Computed values

| Crystal | Space group | Case | Theory | Remark | Result |
|---|---|---|---|---|---|
| Ca3N2 | Pbcn | - | r2SCAN | - | electron density-of-states effective mass 0.30 m_0; effective DOS N$_{c}$ (T = 300 K) 4.2e+18 cm^-3; energy offset of the second conduction band from the first 1.11 eV; m$_{h}$ 4.8 m_0; density of states effective mass of holes 8.8 m_0; valence-band effective DOS at 300 K 6.6e+20 cm^-3 |
| Mn$_{3}$FeAl$_{4}$ intermetallic | P4/mmm | - | HSE03 | doubtful: it relaxed to a cell whose proportions differ from the given one's by over 8% | net spin moment 1.68 μB per atom |
| PbPdH$_{2}$F$_{8}$ | C2/m | - | r2SCAN+rVV10 | - | electric field gradient (EFG) V$_{zz}$ at lead nuclei -33.1 ×10²¹ V/m²; Pb-site field-gradient asymmetry parameter 0.56; electric field gradient (EFG) V$_{zz}$ at hydrogen nuclei 1.97 ×10²¹ V/m²; H-site field-gradient asymmetry parameter 0.03; H quadrupolar coupling constant C$_{Q}$ (absolute value) 0.136 MHz; frequency of the uppermost H NQR line 0.103 MHz |
| hafnium tantalum germanide HfTaGe | P4/nmm | - | r2SCAN | - | mean atomic volume 18.2 Å3/atom |
| Sr$_{2}$Sc$_{2}$InGa intermetallic | Imma | - | r2SCAN | - | mean atomic volume 30.6 Å3/atom |
| TiNbGe | I4/mmm | - | r2SCAN | - | calculated density 6.968 g cm⁻³; average nearest-neighbor distance ⟨d$_{NN}$⟩ 2.626 Å; cell length a 3.774 Å; length of lattice vector c 14.29 Å; average Nb-site bond length (8 nearest neighbors) 2.726 Å |
| CaInAl intermetallic | Pnma | - | r2SCAN | - | Fermi-level density of states 0.30 per eV per atom |
| zirconium tin oxide ZrSnO$_{4}$ | Cmmm | (1,1) superlattice | r2SCAN | - | lattice thermal conductivity at 300 K, averaged over x, y and z 29.10 W/(m K); isotropic average of the lattice thermal conductivity tensor at 300 K in the absence of isotopic disorder 29.91 W/(m K) |
| BaSrSi4 | Immm | - | HSE06 | - | calculated band-gap energy 0.00 eV |
| Gd$_{2}$Ni$_{2}$Zn intermetallic | Immm | - | r2SCAN | - | shear modulus G 32 GPa; E 86 GPa |
| C10H9CdNO8 | P-1, #2 | - | r2SCAN+rVV10 | - | elastic modulus c$_{11}$ 30.1 GPa; elastic modulus c$_{12}$ 15.1 GPa; elastic modulus c$_{13}$ 19.3 GPa; elastic modulus c$_{22}$ 31.2 GPa; elastic modulus c$_{23}$ 12.7 GPa; elastic modulus c$_{33}$ 43.3 GPa |
| LiInSe$_{2}$ (lithium selenoindate) | Pna2$_{1}$ | N atom occupying a Se lattice site, 4a site at x = 0.08, y = 0.63, z = 0.38, growth conditions giving the lowest defect formation energy | r2SCAN+rVV10 with HSE06 band edges | - | formation energy with the Fermi level at midgap 2.53 eV |
| Si$_{13}$C | Imm2 | - | GAM | - | mean atomic volume 18.3 Å3/atom |
| Cs$_{4}$Sn$_{4}$Br$_{5}$Cl$_{7}$ | Pm | - | Hartree-Fock | - | mean atomic volume 41.8 Å3/atom |
| IrSi$_{3}$P$_{3}$ | P2$_{1}$ | - | r2SCAN | - | elastic modulus c$_{46}$ -2.9 GPa |
| NaSmTe2 | R-3m | - | SevenNet-l3i5 (machine-learned potential) | - | formation energy per atom -1.35 eV per atom |
| Ba$_{9}$La$_{3}$Mg$_{5}$Nb$_{7}$O$_{36}$ | Pmm2 | - | r2SCAN shifted to the HSE06 gap | - | refractive index n (λ → ∞) 2.10; electronic part of the relative permittivity (ε$_{el}$) 4.43; optical constant n at 589 nm 2.16; static electronic birefringence 0.032; birefringence value (Δn) at λ = 589 nm 0.036; Abbe number 29 |
| Ti$_{4}$Si$_{3}$GeS$_{4}$ | I$\bar{4}$2m | - | PBEsol | - | lowest zone-center optical phonon frequency (negative if imaginary) 145.4 cm^-1 |
| As$_{2}$Te$_{2}$Se | R$\bar{3}$m | temperature: 900, carriers: electrons, doping: 19 | phonons at Γ and the response to a field (r2SCAN+D4) | - | static dielectric constant used in AMSET 223.7; effective phonon energy for polar optical scattering 22 meV |
| silver gold sulfide AgAuS$_{4}$ | P2/c | (102) slab, 2 S termination above AgAu | r2SCAN | - | vacuum work function 5.63 eV |
| MnFeRh$_{4}$Al$_{2}$ intermetallic | P4/mmm | - | r2SCAN | - | site-resolved magnetic moment (Mn) 3.84 μB; site-resolved magnetic moment (Fe) 3.40 μB; site-resolved magnetic moment (Rh) 0.52 μB |
| ScMo | P4/nmm | - | r2SCAN | - | electric field gradient (EFG) V$_{zz}$ at scandium nuclei 0.42 ×10²¹ V/m²; Sc-site field-gradient asymmetry parameter 0.00; Sc quadrupolar coupling constant C$_{Q}$ (absolute value) 2.22 MHz; frequency of the uppermost Sc NQR line 0.476 MHz; electric field gradient (EFG) V$_{zz}$ at molybdenum nuclei 6.24 ×10²¹ V/m²; Mo-site field-gradient asymmetry parameter 0.00 |
| lanthanum cobalt carbide LaCoC$_{2}$ | Amm2 | - | r2SCAN | - | formation energy per atom -0.28 eV per atom |
| lanthanum platinum gold silicide LaPtAuSi$_{2}$ | P4/nmm | (100) slab, film thickness 6.5 Å | r2SCAN | - | average nearest-neighbor distance ⟨d$_{NN}$⟩ 2.586 Å; height difference between the highest and lowest nuclei in the film 4.382 Å; minimum distance between any two atoms 2.376 Å |